Computed values

H1 La1 Te1 [P4/nmm] / r2SCAN+rVV10 / net magnetic moment μ: 0.00 μ_B/atom